crystal	space group	theory	result
Cs₃Bi₃PaSe₈ (cesium bismuth protactinium selenide)	R3̄m	r²SCAN+rVV10	principal EFG component Vzz at the Cs site -11.8 ×10²¹ V/m²; ηQ(Cs) 0.51; abs(CQ) for Cs 0.983 MHz; max. NQR freq. (Cs) 0.205 MHz; principal EFG component Vzz at the Bi site 7.83 ×10²¹ V/m²; ηQ(Bi) 0.42
VMnAs (vanadium manganese arsenide)	Pnma	r²SCAN	principal EFG component Vzz at the V site 1.86 ×10²¹ V/m²; ηQ(V) 0.38; abs(CQ) for V 2.34 MHz; max. NQR freq. (V) 0.494 MHz; principal EFG component Vzz at the Mn site -1.47 ×10²¹ V/m²; ηQ(Mn) 0.98
CaAg₂P₂ (calcium silver phosphide)	I4/mmm	r²SCAN	principal EFG component Vzz at the Ca site 0.06 ×10²¹ V/m²; ηQ(Ca) 0.00; abs(CQ) for Ca 0.061 MHz; max. NQR freq. (Ca) 0.013 MHz; principal EFG component Vzz at the Ag site -2.11 ×10²¹ V/m²; ηQ(Ag) 0.00
As2 Ba2 P1 Sn2	C2/m	r²SCAN+rVV10	principal EFG component Vzz at the Ba site -4.84 ×10²¹ V/m²; ηQ(Ba) 0.61; abs(CQ) for Ba 27.6 MHz; max. NQR freq. (Ba) 14.6 MHz; principal EFG component Vzz at the Sn site 4.93 ×10²¹ V/m²; ηQ(Sn) 0.52